Computed values

## Fe4Rh3Pd (P4/mmm)
r²SCAN+DMFT at 600 K with a fixed double counting, paramagnetic results
largest instantaneous local magnetic moment along one axis from DMFT: 2.96 μ_B
largest screened local moment along one axis from paramagnetic DMFT: 2.80 μ_B